At the r2SCAN meta-GGA level, Fe2Rh in Cmcm shows a plasma frequency of 5.63 eV, an rms Fermi velocity ⟨v_F²⟩^(1/2) of 6.43 ×10⁵ m/s, a ρλ of 12.3 ×10⁻¹⁶ Ω m², a minimum plasma energy ħω_p of 5.34 eV, a Drude plasma energy (maximum over directions) of 5.78 eV and a resistivity scaling figure of merit ρλ for the best axis of 11.8 ×10⁻¹⁶ Ω m².

According to r2SCAN meta-GGA, orthorhombic Cu<sub>3</sub>GaZr<sub>2</sub> in #69 has a plasma frequency of 4.25 eV, an rms Fermi velocity ⟨v_F²⟩^(1/2) of 3.99 ×10⁵ m/s, a ρλ of 11.5 ×10⁻¹⁶ Ω m², a minimum plasma energy ħω_p of 3.02 eV, a Drude plasma energy (maximum over directions) of 5.95 eV and a resistivity scaling figure of merit ρλ for the best axis of 5.96 ×10⁻¹⁶ Ω m².

At the r2SCAN meta-GGA level, tetragonal Ga<sub>2</sub>Ir<sub>2</sub>Li<sub>2</sub>TaTi in #115 shows a plasma frequency of 3.05 eV, an rms Fermi velocity ⟨v_F²⟩^(1/2) of 2.41 ×10⁵ m/s, a ρλ of 13.8 ×10⁻¹⁶ Ω m², a minimum plasma energy ħω_p of 3.00 eV, a Drude plasma energy (maximum over directions) of 3.07 eV and a resistivity scaling figure of merit ρλ for the best axis of 13.7 ×10⁻¹⁶ Ω m².

At the r2SCAN meta-GGA level, tetragonal Sn<sub>2</sub>YZn in #129 shows a plasma frequency of 5.19 eV, an rms Fermi velocity ⟨v_F²⟩^(1/2) of 8.01 ×10⁵ m/s, a ρλ of 15.7 ×10⁻¹⁶ Ω m², a minimum plasma energy ħω_p of 3.90 eV, a Drude plasma energy (maximum over directions) of 5.72 eV and a resistivity scaling figure of merit ρλ for the best axis of 13.4 ×10⁻¹⁶ Ω m².

According to r2SCAN meta-GGA, Ag2Ga6Al in P-6m2 has a plasma frequency of 9.12 eV, an rms Fermi velocity ⟨v_F²⟩^(1/2) of 12.4 ×10⁵ m/s, a ρλ of 8.02 ×10⁻¹⁶ Ω m², a minimum plasma energy ħω_p of 9.11 eV, a Drude plasma energy (maximum over directions) of 9.13 eV and a resistivity scaling figure of merit ρλ for the best axis of 7.53 ×10⁻¹⁶ Ω m².

At the r2SCAN meta-GGA level, ZrTi5 in P-62m shows a plasma frequency of 3.20 eV, an rms Fermi velocity ⟨v_F²⟩^(1/2) of 2.81 ×10⁵ m/s, a ρλ of 14.5 ×10⁻¹⁶ Ω m², a minimum plasma energy ħω_p of 3.10 eV, a Drude plasma energy (maximum over directions) of 3.24 eV and a resistivity scaling figure of merit ρλ for the best axis of 14.1 ×10⁻¹⁶ Ω m².

At the r2SCAN meta-GGA level, tetragonal Ga<sub>4</sub>Ir<sub>3</sub>PdSr<sub>2</sub> in #115 shows a plasma frequency of 3.70 eV, an rms Fermi velocity ⟨v_F²⟩^(1/2) of 5.14 ×10⁵ m/s, a ρλ of 19.3 ×10⁻¹⁶ Ω m², a minimum plasma energy ħω_p of 3.07 eV, a Drude plasma energy (maximum over directions) of 3.97 eV and a resistivity scaling figure of merit ρλ for the best axis of 16.5 ×10⁻¹⁶ Ω m².

According to r2SCAN+rVV10, trigonal AsCr<sub>2</sub>Te<sub>6</sub> in #162 has a plasma frequency of 2.60 eV, an rms Fermi velocity ⟨v_F²⟩^(1/2) of 4.23 ×10⁵ m/s, a ρλ of 32.6 ×10⁻¹⁶ Ω m², a minimum plasma energy ħω_p of 2.46 eV, a Drude plasma energy (maximum over directions) of 2.85 eV and a resistivity scaling figure of merit ρλ for the best axis of 27.6 ×10⁻¹⁶ Ω m².

At the r2SCAN meta-GGA level, hexagonal Mn<sub>6</sub>Si<sub>6</sub>Zr in #191 shows a plasma frequency of 1.78 eV, an rms Fermi velocity ⟨v_F²⟩^(1/2) of 2.70 ×10⁵ m/s, a ρλ of 44.0 ×10⁻¹⁶ Ω m², a minimum plasma energy ħω_p of 1.64 eV, a Drude plasma energy (maximum over directions) of 2.02 eV and a resistivity scaling figure of merit ρλ for the best axis of 37.4 ×10⁻¹⁶ Ω m².

At the r2SCAN meta-GGA level, orthorhombic NiP<sub>2</sub>Pd<sub>3</sub> in #72 shows a plasma frequency of 3.87 eV, an rms Fermi velocity ⟨v_F²⟩^(1/2) of 3.94 ×10⁵ m/s, a ρλ of 14.3 ×10⁻¹⁶ Ω m², a minimum plasma energy ħω_p of 3.38 eV, a Drude plasma energy (maximum over directions) of 4.58 eV and a resistivity scaling figure of merit ρλ for the best axis of 11.2 ×10⁻¹⁶ Ω m².

At the r2SCAN meta-GGA level, tetragonal Al<sub>4</sub>FeNi<sub>3</sub> in #123 shows a plasma frequency of 4.55 eV, an rms Fermi velocity ⟨v_F²⟩^(1/2) of 4.85 ×10⁵ m/s, a ρλ of 12.2 ×10⁻¹⁶ Ω m², a minimum plasma energy ħω_p of 4.40 eV, a Drude plasma energy (maximum over directions) of 4.63 eV and a resistivity scaling figure of merit ρλ for the best axis of 11.8 ×10⁻¹⁶ Ω m².

According to r2SCAN meta-GGA, La3IrPt2 in C2/m has a plasma frequency of 4.23 eV, an rms Fermi velocity ⟨v_F²⟩^(1/2) of 5.74 ×10⁵ m/s, a ρλ of 16.9 ×10⁻¹⁶ Ω m², a minimum plasma energy ħω_p of 3.40 eV, a Drude plasma energy (maximum over directions) of 5.47 eV and a resistivity scaling figure of merit ρλ for the best axis of 10.8 ×10⁻¹⁶ Ω m².

At the r2SCAN meta-GGA level, tetragonal Al<sub>4</sub>Au<sub>3</sub>La in #123 shows a plasma frequency of 5.56 eV, an rms Fermi velocity ⟨v_F²⟩^(1/2) of 7.26 ×10⁵ m/s, a ρλ of 12.6 ×10⁻¹⁶ Ω m², a minimum plasma energy ħω_p of 3.72 eV, a Drude plasma energy (maximum over directions) of 6.28 eV and a resistivity scaling figure of merit ρλ for the best axis of 10.0 ×10⁻¹⁶ Ω m².

According to r2SCAN meta-GGA, tetragonal FeNiSn<sub>4</sub> in #124 has a plasma frequency of 4.43 eV, an rms Fermi velocity ⟨v_F²⟩^(1/2) of 6.66 ×10⁵ m/s, a ρλ of 18.4 ×10⁻¹⁶ Ω m², a minimum plasma energy ħω_p of 4.40 eV, a Drude plasma energy (maximum over directions) of 4.45 eV and a resistivity scaling figure of merit ρλ for the best axis of 18.1 ×10⁻¹⁶ Ω m².

According to r2SCAN meta-GGA, orthorhombic ordered Ba<sub>0.3</sub>Sr<sub>0.7</sub> in #38 has a plasma frequency of 1.07 eV, an rms Fermi velocity ⟨v_F²⟩^(1/2) of 2.16 ×10⁵ m/s, a ρλ of 112 ×10⁻¹⁶ Ω m², a minimum plasma energy ħω_p of 0.82 eV, a Drude plasma energy (maximum over directions) of 1.39 eV and a resistivity scaling figure of merit ρλ for the best axis of 70.0 ×10⁻¹⁶ Ω m².

At the r2SCAN meta-GGA level, tetragonal MgPdSn<sub>2</sub>Sr in #129 shows a plasma frequency of 4.27 eV, an rms Fermi velocity ⟨v_F²⟩^(1/2) of 6.61 ×10⁵ m/s, a ρλ of 18.9 ×10⁻¹⁶ Ω m², a minimum plasma energy ħω_p of 3.40 eV, a Drude plasma energy (maximum over directions) of 4.64 eV and a resistivity scaling figure of merit ρλ for the best axis of 16.2 ×10⁻¹⁶ Ω m².

At the r2SCAN meta-GGA level, Ta4Ni2C in Fd-3m shows a plasma frequency of 1.72 eV, an rms Fermi velocity ⟨v_F²⟩^(1/2) of 1.34 ×10⁵ m/s and a ρλ of 26.0 ×10⁻¹⁶ Ω m².

At the r2SCAN meta-GGA level, HoTiSi in P4/nmm shows a plasma frequency of 2.87 eV, an rms Fermi velocity ⟨v_F²⟩^(1/2) of 4.02 ×10⁵ m/s, a ρλ of 24.8 ×10⁻¹⁶ Ω m², a minimum plasma energy ħω_p of 1.78 eV, a Drude plasma energy (maximum over directions) of 3.29 eV and a resistivity scaling figure of merit ρλ for the best axis of 19.2 ×10⁻¹⁶ Ω m².

According to r2SCAN meta-GGA, CaIrAuGa2 in P4/nmm has a plasma frequency of 4.94 eV, an rms Fermi velocity ⟨v_F²⟩^(1/2) of 6.36 ×10⁵ m/s, a ρλ of 13.6 ×10⁻¹⁶ Ω m², a minimum plasma energy ħω_p of 3.84 eV, a Drude plasma energy (maximum over directions) of 5.41 eV and a resistivity scaling figure of merit ρλ for the best axis of 11.3 ×10⁻¹⁶ Ω m².

At the r2SCAN meta-GGA level, tetragonal Al<sub>4</sub>Ni<sub>3</sub>Rh in #123 shows a plasma frequency of 5.59 eV, an rms Fermi velocity ⟨v_F²⟩^(1/2) of 6.69 ×10⁵ m/s, a ρλ of 10.9 ×10⁻¹⁶ Ω m², a minimum plasma energy ħω_p of 4.79 eV, a Drude plasma energy (maximum over directions) of 5.95 eV and a resistivity scaling figure of merit ρλ for the best axis of 9.60 ×10⁻¹⁶ Ω m².

At the r2SCAN meta-GGA level, orthorhombic Fe<sub>4</sub>Ge<sub>2</sub>Sc<sub>3</sub>Si<sub>2</sub> in #71 shows a plasma frequency of 1.93 eV, an rms Fermi velocity ⟨v_F²⟩^(1/2) of 1.86 ×10⁵ m/s, a ρλ of 26.7 ×10⁻¹⁶ Ω m², a minimum plasma energy ħω_p of 1.71 eV, a Drude plasma energy (maximum over directions) of 2.30 eV and a resistivity scaling figure of merit ρλ for the best axis of 19.4 ×10⁻¹⁶ Ω m².

At the r2SCAN meta-GGA level, tetragonal AgAu<sub>3</sub>Sc<sub>2</sub> in #99 shows a plasma frequency of 4.24 eV, an rms Fermi velocity ⟨v_F²⟩^(1/2) of 6.30 ×10⁵ m/s, a ρλ of 18.1 ×10⁻¹⁶ Ω m², a minimum plasma energy ħω_p of 3.44 eV, a Drude plasma energy (maximum over directions) of 4.58 eV and a resistivity scaling figure of merit ρλ for the best axis of 15.8 ×10⁻¹⁶ Ω m².

According to r2SCAN meta-GGA, ZrNb4Mn5 in P4/mmm has a plasma frequency of 3.90 eV, an rms Fermi velocity ⟨v_F²⟩^(1/2) of 4.20 ×10⁵ m/s, a ρλ of 14.6 ×10⁻¹⁶ Ω m², a minimum plasma energy ħω_p of 1.88 eV, a Drude plasma energy (maximum over directions) of 4.59 eV and a resistivity scaling figure of merit ρλ for the best axis of 10.7 ×10⁻¹⁶ Ω m².

According to r2SCAN meta-GGA, KSbO3-type Bi<sub>3</sub>O<sub>11</sub>Ru<sub>3</sub> has a plasma frequency of 0.79 eV, an rms Fermi velocity ⟨v_F²⟩^(1/2) of 1.14 ×10⁵ m/s, a ρλ of 102 ×10⁻¹⁶ Ω m² and a charge-current spin polarization P<sub>j</sub> of 36 %.

At the r2SCAN meta-GGA level, Sc3Hf2Zr3 in Immm shows a plasma frequency of 3.41 eV, an rms Fermi velocity ⟨v_F²⟩^(1/2) of 2.60 ×10⁵ m/s, a ρλ of 12.3 ×10⁻¹⁶ Ω m², a minimum plasma energy ħω_p of 2.96 eV, a Drude plasma energy (maximum over directions) of 4.03 eV and a resistivity scaling figure of merit ρλ for the best axis of 10.9 ×10⁻¹⁶ Ω m².

At the r2SCAN meta-GGA level, triclinic Cu<sub>7</sub>Ni<sub>4</sub>Zn in #2 shows a plasma frequency of 4.94 eV, an rms Fermi velocity ⟨v_F²⟩^(1/2) of 4.26 ×10⁵ m/s, a ρλ of 9.16 ×10⁻¹⁶ Ω m², a minimum plasma energy ħω_p of 4.77 eV, a Drude plasma energy (maximum over directions) of 5.16 eV and a resistivity scaling figure of merit ρλ for the best axis of 8.46 ×10⁻¹⁶ Ω m².

At the r2SCAN meta-GGA level, tetragonal InPd<sub>6</sub>Y in #123 shows a plasma frequency of 3.80 eV, an rms Fermi velocity ⟨v_F²⟩^(1/2) of 3.68 ×10⁵ m/s, a ρλ of 15.2 ×10⁻¹⁶ Ω m², a minimum plasma energy ħω_p of 3.46 eV, a Drude plasma energy (maximum over directions) of 3.97 eV and a resistivity scaling figure of merit ρλ for the best axis of 14.5 ×10⁻¹⁶ Ω m².

According to r2SCAN meta-GGA, cubic Ba<sub>4</sub>Cu<sub>3</sub>O<sub>9</sub>Y in #223 has a plasma frequency of 2.84 eV, an rms Fermi velocity ⟨v_F²⟩^(1/2) of 7.08 ×10⁵ m/s and a ρλ of 43.3 ×10⁻¹⁶ Ω m².

At the r2SCAN meta-GGA level, EuAu2AlSi in P4/nmm shows a plasma frequency of 3.61 eV, an rms Fermi velocity ⟨v_F²⟩^(1/2) of 4.44 ×10⁵ m/s, a ρλ of 18.3 ×10⁻¹⁶ Ω m², a minimum plasma energy ħω_p of 3.60 eV, a Drude plasma energy (maximum over directions) of 3.63 eV and a resistivity scaling figure of merit ρλ for the best axis of 17.2 ×10⁻¹⁶ Ω m².

According to r2SCAN meta-GGA, orthorhombic BaPt in #63 has a plasma frequency of 1.12 eV, an rms Fermi velocity ⟨v_F²⟩^(1/2) of 4.24 ×10⁵ m/s, a ρλ of 183 ×10⁻¹⁶ Ω m², a minimum plasma energy ħω_p of 0.82 eV, a Drude plasma energy (maximum over directions) of 1.39 eV and a resistivity scaling figure of merit ρλ for the best axis of 120 ×10⁻¹⁶ Ω m².

According to r2SCAN meta-GGA, tetragonal AlCu<sub>2</sub>InPd<sub>2</sub>Ti<sub>2</sub> in #115 has a plasma frequency of 3.13 eV, an rms Fermi velocity ⟨v_F²⟩^(1/2) of 3.40 ×10⁵ m/s, a ρλ of 18.4 ×10⁻¹⁶ Ω m², a minimum plasma energy ħω_p of 2.92 eV, a Drude plasma energy (maximum over directions) of 3.24 eV and a resistivity scaling figure of merit ρλ for the best axis of 17.5 ×10⁻¹⁶ Ω m².

According to r2SCAN meta-GGA, Ti2Zn3Ga3 in Pmmm has a plasma frequency of 4.93 eV, an rms Fermi velocity ⟨v_F²⟩^(1/2) of 6.72 ×10⁵ m/s, a ρλ of 14.6 ×10⁻¹⁶ Ω m², a minimum plasma energy ħω_p of 4.80 eV, a Drude plasma energy (maximum over directions) of 5.07 eV and a resistivity scaling figure of merit ρλ for the best axis of 13.6 ×10⁻¹⁶ Ω m².